* Ba3SrN2Br2 (space group Pm): GGA-PBEsol bulk elastic modulus 44 GPa
* AgInSe2 (space group R-3m): GGA-PBE density of electronic states g(E) within roughly 0.2 eV on either side of the Fermi level 0.311 states/eV per atom, Fermi velocity averaged over the Fermi surface 4.166 10⁵ m/s, elastic constant C11 95.65 GPa, elastic constant C12 42.11 GPa, elastic constant C13 45.84 GPa, elastic constant C33 81.30 GPa
* CaMnCdP2 (space group P2_1/m): r2SCAN+rVV10 crystal density 4.33 g/cm^3, ΔE vs. competing phases 6 meV per atom, energy of cohesion 3.66 eV/atom
* galena (PbS) (space group Fm-3m), +3.6% biaxial strain in the (001) plane: PET-MAD-S 1.6 (machine-learned potential) strain energy 27.66 meV per atom, average of the two in-plane principal stresses (tension taken as positive) 4.177 GPa
* WGeV (space group I4mm): GGA-PBEsol density of electronic states g(E) within roughly 0.2 eV on either side of the Fermi level 0.909 states/eV per atom, Fermi velocity averaged over the Fermi surface 3.357 10⁵ m/s, G_VRH 88.73 GPa, polycrystalline Young's modulus (Hill) 235.1 GPa, elastic constant C11 323.0 GPa, elastic constant C12 167.5 GPa
* CuThNS (space group P4/nmm): HSE06 hybrid DFT calculated lowest direct bandgap 2.42 eV
* Na3V2O5 (space group P-1): r2SCAN meta-GGA crystal density 3.88 g/cm^3, ΔE vs. competing phases 79 meV per atom, energy of cohesion 4.97 eV/atom, total DOS at the Fermi energy 0.18 per eV per atom
* FeB-type TiSi (space group Pnma): PET-OMAD-S (machine-learned potential) atomic volume 14.5 A^3/atom
* PbSn2Br6 (space group C2/m): r2SCAN+rVV10 net magnetic moment μ 0.00 μB/atom
* trirutile LiNbWO6: r2SCAN meta-GGA modulus of rigidity 67 GPa, Young's modulus 168 GPa
* InAlSb2 (space group P-4m2): GGA-PBEsol (remark: without LO-TO splitting) highest-frequency Γ mode without LO–TO splitting 308 cm^-1
* ZrBeZn (space group P63mc): r2SCAN meta-GGA atomic volume 15.3 A^3/atom